* Sc₅SnS₄ (I4/m): r2SCAN volume of the conventional unit cell 387.5 Å³, number of atoms in the cell 20, volume per atom 19.37 Å³
* AgNCO (P1̄): r²SCAN+D3(BJ) cell volume V 236.2 Å³, number of formula units Z 4
* Mg₂TiPb (C2/m): PBEsol unit cell volume 161.7 Å³, number of atoms in the cell 8, volume per atom 20.22 Å³
* BaIrF6 (R-3): r2SCAN cell volume V (hexagonal axes) 343.4 Å³, number of formula units Z 3
* Li₃OBr (Cmcm): r2SCAN unit cell volume (20 atoms) 275.8 Å³
* In₃Ga₂AlSb₆ (P3m1): LDA unit cell volume 370.2 Å³, number of atoms in the cell 12
* K₂NaInAs₂ (Ibam): r²SCAN+rVV10 volume of the conventional unit cell (24 atoms) 688.8 Å³, volume per atom 28.70 Å³
* Pb₂STe (R3̄m): PET-MAD-S 1.6 (machine-learned potential) volume of the conventional unit cell (hexagonal axes) 369.3 Å³, number of atoms in the cell 12, volume per atom 30.78 Å³
* NaLi3Be4Sb4 (I4mm): PBEsol volume of the unit cell 447.4 Å³, number of formula units Z 2
* CuZnFe4O8 (Cm): r²SCAN+U volume of the conventional unit cell (28 atoms) 300.4 Å³, volume per atom 10.73 Å³
* Mg₂Cd₃HgSe₆ (P3m1): r2SCAN unit cell volume 337.1 Å³, number of atoms in the cell 12, volume per atom 28.09 Å³
* RhGa₂Al₆ (P6̄2m): WC unit cell volume 148.3 Å³, number of formula units Z 1, volume per atom 16.47 Å³
* TiFeTe (F-43m): BLYP unit cell volume (Z = 4) 215.4 Å³
* CdZnAl₄O₈ (R3m): PET-MAD-S 1.6 (machine-learned potential) cell volume V (hexagonal axes) 423.2 Å³, number of formula units Z 3
* Nb₅Cu (Cmmm): vdW-DF-cx cell volume (Z = 2) 200.6 Å³, volume per atom 16.72 Å³
* Ca₂CuGe₆ (Amm2): r2SCAN unit cell volume 366.7 Å³, number of formula units Z 2
* Ta₄Co₇Ge₆ (Im3̄m): PBEsol volume of the unit cell 447.5 Å³, number of formula units Z 2
* AuCd (P63/mmc): PET-OMat-S (machine-learned potential) unit cell volume (4 atoms) 93.02 Å³, volume per atom 23.25 Å³
* CoAg₂Cu₂ (I4/mmm): EAM (force field) conventional cell volume (Z = 2) 141.9 Å³
* SrScS₂ (P4/mmm): r2SCAN cell volume 89.66 Å³, number of formula units Z 1, volume per atom 22.42 Å³
* Y3PdGe2 (Pnma): r2SCAN conventional cell volume (24 atoms) 561.1 Å³
* AuCuHgSnS₄ (I4̄): HSE06 unit cell volume (16 atoms) 365.6 Å³
* Ba₃FeRuO₈ (R3m): CHGNet 0.3.0 (machine-learned potential) volume of the conventional unit cell (hexagonal axes) 668.9 Å³, number of atoms in the cell 39
* Co6Ge2P (P-62m): r2SCAN unit-cell volume 103.1 Å³, number of atoms in the cell 9
* CoP (P6₃/mmc): r2SCAN conventional cell volume 46.86 Å³, number of atoms in the cell 4
* Os₃S₈ (R3̄): r2SCAN cell volume V (hexagonal axes) 551.4 Å³, number of formula units Z 3
* C₁₄H₂₀N₂O₁₀ (P1̄): r²SCAN+rVV10 cell volume (46 atoms) 384.6 Å³, volume per atom 8.360 Å³
* Zn₂ZrTiO₆ (C2/m): PW91 unit cell volume 256.3 Å³, number of atoms in the cell 20
* scheelite-type SrMoO4 (I41/a): revPBE+D3 unit-cell volume 356.6 Å³, number of formula units Z 4
* Zn₂GeSiP₄ (I4̄): r2SCAN unit cell volume 310.4 Å³, number of formula units Z 2, volume per atom 19.40 Å³
* LiBaF₃ (Pm3̄m): MACE-MPA-0+D3(BJ) (machine-learned potential) cell volume (Z = 1) 64.15 Å³
* LaCaCu₂Ga₂ (P3̄m1): PBEsol unit cell volume (6 atoms) 124.9 Å³